Simulation summary

Sr2ZnPtO6 (space group R-3) | DFT-r2SCAN | interband contribution to ε_2 at 3 eV: 1.2 | interband contribution to ε_2 at 5 eV: 3.9
Sc4CuAg (space group F-43m) | DFT-r2SCAN | interband contribution to ε_2 at 3 eV: 9.3 | interband contribution to ε_2 at 5 eV: 4.9
rock-salt ZrC (space group Fm-3m) | DFT-r2SCAN | interband contribution to ε_2 at 0.5 eV: 31 | interband contribution to ε_2 at 0.75 eV: 32 | interband contribution to ε_2 at 1 eV: 25 | interband contribution to ε_2 at 1.25 eV: 20 | interband contribution to ε_2 at 1.5 eV: 18 | interband contribution to ε_2 at 2 eV: 15
SrRhO3 (space group Cmcm) | DFT-r2SCAN | interband contribution to ε_2 at 3 eV: 6.0 | interband contribution to ε_2 at 5 eV: 7.8